Computed values

Q: What does DFT-PBEsol give for BaLa2O4 (Fd-3m, cubic)?
A: The volume is 20.1 Å³/atom.

Q: What does DFT-r2SCAN give for Nb11W5 (Pm-3m, cubic)?
A: The elastic constant (C11) is 312 GPa, the elastic constant (C12) is 165 GPa and the elastic constant (C44) is 27.0 GPa.

Q: What does DFT-r2SCAN give for MoRh6Pt2 (C2/m)?
A: The unscreened plasma energy of free electrons is 4.67 eV, the least unscreened plasma energy over polarisations is 4.54 eV, the lowest plasmon is 9.13 eV, the plasmonic quality −ε1/ε2 at 633 nm is 0.74, the sunlight absorbed by an opaque piece is 21 % and the daylight through a 10 nm film is 9 %.

Q: What does DFT-PBEsol give for V2TiZr2N5 (R3m) (-1.5% uniaxial strain along [0001])?
A: The volume is 9.9 Å³/atom.

Task: estimate the DFT-HSE06 result for a Nb-on-Ta antisite defect in Li2TaNbO6 (R3, rhombohedral) (remark: further charges may be stable).
Answer: transition level above valence band (+4/+3) 1.00 eV, transition level below conduction band (+4/+3) 4.15 eV, transition level above valence band (+3/+2) 1.00 eV, transition level below conduction band (+3/+2) 4.15 eV, transition level above valence band (+2/0) 1.00 eV and transition level below conduction band (+2/0) 4.15 eV

Q: What does DFT-r2SCAN give for TlScSb2O8 (Cmmm)?
A: The nearest neighbours (Sb–O) is 1.95 Å, the nearest neighbours (Sc–O) is 2.06 Å and the nearest neighbours (Tl–O) is 2.20 Å.

Q: What does DFT-PBEsol give for Ni3SnN (Pm-3m, cubic)?
A: The density of states within about 0.2 eV of the Fermi level is 0.724 states/eV per atom.

Task: estimate the DFT-r2SCAN result for Ru2RhGa3 (P4/mmm, tetragonal).
Answer: absorption of a small sphere in water (400 to 700 nm) 16 μm²/μm³ and absorption of a small sphere in water (700 to 1350 nm) 9.7 μm²/μm³

Task: estimate the DFT-r2SCAN result for Ru2PtGa4 (I4/mmm, tetragonal).
Answer: mean Bader basin volume (Ru) 17.8 Å³, mean Bader basin volume (Pt) 19.6 Å³ and mean Bader basin volume (Ga) 12.8 Å³

Q: What does DFT-HSE06 give for ReSbOF10 (Cmmm, orthorhombic)?
A: The calculated band gap is 4.37 eV.

Q: What does r2SCAN+U+rVV10 give for K6Co3Br14 (P3, trigonal)?
A: The net moment is 0.05 μB/atom.

Task: estimate the r2SCAN+rVV10 result for Ba2PtAuAs2 (P-6m2, hexagonal).
Answer: colour CIELAB (L*) 68, colour CIELAB (a*) -3, colour CIELAB (b*) 8 and colour CIELAB (C*) 8